MoRh2 [Pnma], (001) surface, 12.3 Å film / r2SCAN / density of states within about 0.2 eV of the Fermi level 0.707 states/eV per atom
MgGa<sub>2</sub>GeN<sub>4</sub> [I-42m], temperature: 300 / r²SCAN+rVV10 / lattice thermal conductivity in its best direction at 300 K by the Boltzmann equation in r2SCAN 95.01 W/(m K) / mean lattice thermal conductivity with one isotope of each element at 300 K by the Boltzmann equation in r2SCAN 102.81 W/(m K) / share of the heat-carrying phonons' scattering that is by four-phonon collisions at 300 K by the Boltzmann equation in r2SCAN 2.3 % / free path beyond which half of the heat is carried at 300 K by the Boltzmann equation in r2SCAN 329.6 nm / lattice thermal conductivity along a at 300 K by the Boltzmann equation in r2SCAN 93.62 W/(m K) / lattice thermal conductivity along b at 300 K by the Boltzmann equation in r2SCAN 93.62 W/(m K)
B<sub>2</sub>AsN [P-4m2], 4 GPa / r²SCAN+D4 / volume 9.3 Å³/atom
NaCdVO4 [Cmcm], holes / r²SCAN with spin–orbit coupling / highest power factor over relaxation time (300 K) 12 ×10¹⁰ W/(m K² s) / highest power factor over relaxation time (600 K) 28 ×10¹⁰ W/(m K² s) / highest power factor over relaxation time (900 K) 37 ×10¹⁰ W/(m K² s)